Calculated properties

## tetragonal SmFeSi (P4/nmm, No. 129)
r²SCAN results
B0: 86 GPa